Simulation summary

Zn4P6ON12 (I-43m), F on O's site by DD-RSH-CAM (remark: further charges may be stable) => (+/-) CTL above the VBM 4.03 eV, (+/-) CTL below the CBM 1.66 eV
monoclinic C₁₂H₁₆CaK₂N₁₂O₁₆ (C2/m), Ca-on-K antisite by hybrid DFT (HSE06) (remark: further charges may be stable) => (+/0) CTL above the VBM 5.46 eV, (+/0) CTL below the CBM 0.74 eV
K3B6O10Br (R3m), Se on Br's site by r2SCAN with HSE06 band edges => (+/0) CTL above the VBM 0.75 eV, (+/0) CTL below the CBM 5.91 eV, (0/-) CTL above the VBM 3.35 eV, (0/-) CTL below the CBM 3.30 eV
orthorhombic BeSiAsP (I2₁2₁2₁), Al-for-Be substitution by r2SCAN with HSE06 band edges => (+/0) CTL above the VBM 1.48 eV, (+/0) CTL below the CBM 0.05 eV
α-Ga2O3 (R-3c), Ga vacancy by r2SCAN with HSE06 band edges => (2-/3-) CTL above the VBM 2.41 eV, (2-/3-) CTL below the CBM 2.21 eV
strontianite (SrCO3) (Pnma), Sr vacancy by r2SCAN with HSE06 band edges (remark: further charges may be stable) => (-/2-) CTL above the VBM 2.36 eV, (-/2-) CTL below the CBM 4.08 eV
monoclinic Na₃BP₂ (P2₁/c), Gd-for-Na substitution, site 4e at 0.24 0.07 0.98 by hybrid DFT (HSE06) (remark: 4f levels left out) => (2+/+) CTL above the VBM 1.23 eV, (2+/+) CTL below the CBM 1.37 eV, (+/0) CTL above the VBM 1.66 eV, (+/0) CTL below the CBM 0.95 eV, (0/-) CTL above the VBM 2.32 eV, (0/-) CTL below the CBM 0.28 eV
magnesite (MgCO₃) (R3̄c), Li-for-Mg substitution by hybrid DFT (HSE06) (remark: further charges may be stable) => (0/-) CTL above the VBM 0.80 eV, (0/-) CTL below the CBM 6.36 eV
monoclinic AgAuO₂ (P2₁/c), Au vacancy by hybrid DFT (HSE06) (remark: further charges may be stable) => (+/-) CTL above the VBM 0.80 eV, (+/-) CTL below the CBM 1.02 eV
orthorhombic HfO₂ (Pca2₁), Ti–Sr complex (Ti_Hf–Sr_Hf) by PBE0 (remark: the host may rearrange around Sr_Hf–Ti_Hf(+2); the host may rearrange around Sr_Hf–Ti_Hf(+1)) => (2+/+) CTL above the VBM 0.89 eV
WSeS (P-3m1), Se vacancy by hybrid DFT (HSE06) => (0/-) CTL above the VBM 1.15 eV, (0/-) CTL below the CBM 0.24 eV
monoclinic Sr₂GeO₄ (P2₁/c), Sr interstitial by r2SCAN with HSE06 band edges (remark: further charges may be stable) => (2+/0) CTL above the VBM 3.98 eV, (2+/0) CTL below the CBM 1.54 eV
Sn2O(CN2) (Pccn), interstitial O by hybrid DFT (HSE06) (remark: further charges may be stable) => (0/2-) CTL above the VBM 0.83 eV, (0/2-) CTL below the CBM 1.17 eV
orthorhombic CsBF₄ (Pnma), Sr-for-Cs substitution by r2SCAN with HSE06 band edges (remark: further charges may be stable) => (+/0) CTL above the VBM 8.56 eV, (+/0) CTL below the CBM 1.48 eV
orthorhombic As₂O₅ (P2₁2₁2₁), C-for-O substitution, site 4a at 0.21 0.22 0.25 by r2SCAN with HSE06 band edges (remark: further charges may be stable) => (0/2-) CTL above the VBM 3.13 eV, (0/2-) CTL below the CBM 0.64 eV
tetragonal ZnGa₂SiAs₄ (I4̄2m), Al-for-Zn substitution by r2SCAN with HSE06 band edges => (+/0) CTL above the VBM 1.67 eV, (+/0) CTL below the CBM 0.01 eV